DFT results

Nb4VO5 [P4mm] by r²SCAN+U (remark: the magnetic order is undecided) => total spin moment per formula unit 0.00 μB
dialuminum trisulfide [Cc] by r²SCAN+rVV10 => net magnetisation per formula unit 0.00 Bohr magnetons
PbPdTi [F-43m] by DFT-r2SCAN => magnetic moment 0.00 μB per formula unit
AgVO3 [C2] by DFT-PBE => net moment 0.00 μB/formula unit
ZrIrBi [F-43m] by DFT-r2SCAN => magnetic moment 0.00 μB/formula unit
RhNa3F6 [Fm-3m] by r²SCAN+rVV10 => net moment per formula unit 0.00 μB
NaScTi2O6 [R-3] by PBE0 => total spin moment 0.00 μB/formula unit
C10H22CoN4O16P4 [P-1] by r²SCAN+U+rVV10 => total magnetic moment 3.00 μB per formula unit
TiNa2SbO5F [Pc] by DFT-r2SCAN => net magnetic moment 0.00 μB per formula unit
WO8P2 [C2/m] by r²SCAN+rVV10 => magnetic moment 0.00 μB per formula unit
MnCr2SnO6 [R3] by PBEsol+SOC => total magnetic moment 1.0 μB/formula unit
PdMn [C2/m] by DFT-PBEsol => magnetic moment per formula unit 0.00 μB
IrPdLa2O6 [P2_1/m] by DFT-r2SCAN => magnetic moment per formula unit 0.00 μB
Cr2Sr3O8 [R-3m] by DFT-HSE06 => magnetic moment 2.00 μB per formula unit
In5Cu4Ti [Cmmm] by DFT-r2SCAN => net magnetic moment 0.00 μB/formula unit
Cr5CsTe2Se6 [C2/m] by DFT-PBE => magnetic moment 0.00 μB/formula unit